vdW-DF3-opt2 run on rhombohedral LaOF (space group R-3m) finished: total spin moment per formula unit = 0.00 μB
LAK run on MoTlCl6 (space group Fm-3m, cubic) (remark: another spin order may be lower) finished: net moment = 1.00 μB per formula unit